First-principles data

| compound | space group | method | 5s orbital population per In atom (occupied states) | barycentre of the filled part of the In 5s band referenced to the valence band edge E<sub>v</sub> [eV] | 5p orbital population per In atom (occupied states) | 6d orbital population per Pa atom (occupied states) | 5f orbital population per Pa atom (occupied states) | barycentre of the filled part of the Pa 5f band referenced to the valence band edge E<sub>v</sub> [eV] |
|---|---|---|---|---|---|---|---|---|
| NaIn<sub>2</sub>PaBr<sub>8</sub> | P2/m, monoclinic | r2SCAN+rVV10 | 1.9 | -2.60 | 0.9 | 2.6 | 1.7 | -2.72 |